Calculated properties

K$_{2}$Cu$_{2}$(SeO$_{3}$)$_{3}$ [P2$_{1}$/c], temperature: 300 by Boltzmann equation in r2SCAN+U -> mean phonon Γ/ω at 300 K (r2SCAN+U BTE) 4.00 %, relative contribution of phonon coherences to the lattice thermal conductivity at 300 K (BTE, r2SCAN+U) 33.00 %
Ir$_{7}$Si [Fm$\bar{3}$m], neutral boron interstitial (B$_{\mathrm{i}}$), supercell size: 32 atoms by LDA -> DOS within ~0.4 eV of E$_{F}$ 0.729 states/eV per atom
PbPa$_{2}$MoO$_{8}$ [Cmmm] by r2SCAN -> m$_{e}$*[001] 1.8 m₀, electron effective mass along [100] 9.4 m₀, electron effective mass along [010] 26 m₀
Sr2NiReO6 [I4/m] by r2SCAN+U -> Ni 3d orbital occupancy per atom 8.1, band center ε_3d − E$_{F}$ of occupied Ni states -4.78 eV, Re 5d orbital occupancy per atom 4.1, band center ε_5d − E$_{F}$ of occupied Re states -6.46 eV, O 2p orbital occupancy per atom 5.1, band center ε_2p − E$_{F}$ of occupied O states -4.74 eV
C$_{12}$H$_{8}$N$_{6}$O$_{2}$S$_{2}$ [P$\bar{1}$] by r2SCAN+rVV10 -> m$_{e}$*[001] 1.3 m₀
Ba2YAuO6 [Fm-3m] by r2SCAN shifted to the HSE06 gap -> energy at which direct absorption first reaches 10 per micrometre 3.86 eV, optical absorption coefficient for vertical transitions at a wavelength of 589 nm 0.00 per μm, ideal solar cell efficiency for a 0.5 μm thick absorber with direct absorption only 1.2 %
SrMoF6 [R-3] by r2SCAN (remark: doubtful: the run may have ended in a false, metastable or unconverged electronic or spin state) -> DOS within ~0.4 eV of E$_{F}$ 0.461 states/eV per atom
Sc$_{2}$CF$_{2}$ [P$\bar{3}$m1], 2D form, number of layers: 4 by vdW-DF3-opt1 -> cleaving energy 0.37 J/m^2
NaPrO2 [I41/amd], Eu on Pr's site by r2SCAN with HSE06 band edges -> zero-phonon line for hole capture in charge state -1 3.58 eV, mean phonon energy ħω for hole capture at q = -1 53 meV, luminescence band maximum for radiative capture of a hole by the defect with charge -1 2.56 eV
CaBi$_{2}$TaO$_{8}$ [Cmmm] by r2SCAN -> DOS at E$_{F}$ with SOC 0.15 per eV per atom
SrAg2GeSi [I4mm], (100) surface, 4.4 Å film by rev-vdW-DF2 -> workfunction 3.54 eV
Nb$_{2}$PS$_{10}$ [P2$_{1}$2$_{1}$2], fluorine atom occupying a sulfur lattice site (F$_{\mathrm{S}}$), direct coordinates 0.19 0.72 0.07, Wyckoff symbol 4c by r2SCAN+rVV10 with HSE06 band edges (remark: further charges may be stable) -> PL FWHM (300 K, electron capture, initial charge +1) 0.38 eV